compound & symmetry & method & result \\
\hline
nickel(II) sulfide & R3̄m, rhombohedral & LDA & unit cell volume (hexagonal axes, 12 atoms) 176.0 Å³ \\
KNa₃Te₂O₆ & P3̄, trigonal & MACE-MPA-0 (machine-learned potential) & conventional cell volume 202.0 Å³; number of atoms in the cell 12 \\
α-cesium lead iodide & Pm3̄m, cubic & PBE+D3 & unit cell volume 256.2 Å³; number of formula units Z 1 \\
γ-triphosphorus pentanitride & - & PBEsol & cell volume (16 atoms) 149.1 Å³ \\
SbAsTe3 & C2/m & r2SCAN+rVV10 & cell volume (Z = 4) 621.4 Å³; volume per atom 31.07 Å³ \\
Ca3Mo2Si4O14 & C2/c & r2SCAN+U & conventional cell volume (Z = 4) 1121 Å³ \\
barium iron tantalate & Fm3̄m, cubic & PBE+U & unit cell volume 546.4 Å³; number of formula units Z 4 \\
Sc₃HgN & Pm3̄m, cubic & r²SCAN & cell volume 86.55 Å³; number of formula units Z 1 \\
PdNiSi₂ & Pmc2₁, orthorhombic & PBE & unit cell volume 109.0 Å³; number of atoms in the cell 8 \\
Ba₄P₂S & I4̄2d, tetragonal & r²SCAN & unit cell volume (Z = 4) 926.2 Å³ \\
In₅BP₄Sb₂ & Pm, monoclinic & r²SCAN & unit-cell volume 308.9 Å³; number of atoms in the cell 12 \\
Al₂Ga₂P₃As & P3m1, trigonal & PBEsol & unit-cell volume 166.8 Å³; number of formula units Z 1 \\
Zr₇N₄O₈ & P1̄, triclinic & SevenNet-l3i5 (machine-learned potential) & volume of the conventional unit cell (Z = 1) 241.9 Å³ \\
Ti₃MoRh₂ & P3̄m1, trigonal & PET-OMat-S (machine-learned potential) & unit cell volume (Z = 2) 181.3 Å³ \\
InBAsP & Pmm2, orthorhombic & LDA & cell volume (4 atoms) 73.40 Å³ \\
HfZrTiS₆ & P312, trigonal & HSE06+D3(BJ) & unit cell volume (9 atoms) 181.8 Å³ \\
ZnPd₃Cu₄ & Im3̄m, cubic & PET-OMat-S (machine-learned potential) & unit-cell volume 215.6 Å³; number of atoms in the cell 16 \\
full-Heusler Ba₂AuSb & - & LDA & unit-cell volume 518.2 Å³; number of formula units Z 4 \\
BeHg₃S₂Se₂ & Fmm2, orthorhombic & vdW-DF-cx & unit cell volume (Z = 4) 765.6 Å³ \\
Ba₃OS₂ & P3̄m1, trigonal & MACE-MPA-0 (machine-learned potential) & unit cell volume (Z = 1) 176.7 Å³ \\
CuCoMn₄S₈ & F4̄3m, cubic & r²SCAN & unit-cell volume (56 atoms) 969.9 Å³ \\
MgZnO₂ & Imma, orthorhombic & rigid-ion Morse (force field) & volume of the unit cell 297.1 Å³; number of formula units Z 8 \\
Nb4Ag & I4/mmm & PBEsol & volume of the conventional unit cell 174.1 Å³; number of atoms in the cell 10 \\
C6H11AuCl2S3 & P212121 & PET-OMat-S+D3(BJ) (machine-learned potential) & volume of the unit cell 1111 Å³; number of formula units Z 4 \\